Simulation summary

rock-salt SnSe / DFT (LDA) / cell volume V 204.1 Å³ / number of atoms in the cell 8